Calculated properties

| Crystal | Space group | Method | Intensity reflection coefficient at 450 nm [%] | Intensity reflection coefficient at 550 nm [%] | Intensity reflection coefficient at 633 nm [%] | Intensity reflection coefficient at 650 nm [%] |
|---|---|---|---|---|---|---|
| Sc2MgPd4Al | No. 123 | r2SCAN | 34 | 42 | 49 | 53 |
| Y6Zn23 | No. 225 | r2SCAN | 57 | 60 | 59 | 60 |
| NbPt6Zn | No. 123 | r2SCAN | 66 | 61 | 57 | 57 |
| LuCoGe2 | Cmcm | r2SCAN | 41 | 38 | 42 | 43 |
| Nb2Pd9Bi | No. 123 | r2SCAN | 58 | 62 | 62 | 61 |
| Mg4InSn3 | No. 47 | r2SCAN | 74 | 79 | 73 | 69 |
| CaPd3Al5 | No. 63 | r2SCAN | 39 | 59 | 70 | 71 |
| La6RuRh2Pd | No. 146 | r2SCAN | 49 | 50 | 51 | 51 |
| Sc2MoGa5 | I4mm | r2SCAN | 53 | 54 | 52 | 52 |
| Y6SbP3Se2 | No. 12 | r2SCAN | 30 | 27 | 25 | 25 |
| BaCuAl | No. 62 | r2SCAN | 56 | 56 | 60 | 60 |
| AuIn8Bi2 | C2/m | r2SCAN | 74 | 74 | 76 | 76 |
| Sr2PdIn8 | No. 123 | r2SCAN | 74 | 78 | 77 | 77 |
| NiCuGa4 | I4/mcm | r2SCAN | 61 | 56 | 61 | 63 |
| Ca2AgZn2P3 | P63/mmc | r2SCAN | 45 | 37 | 35 | 34 |
| CaZn5 | No. 63 | r2SCAN | 63 | 63 | 60 | 58 |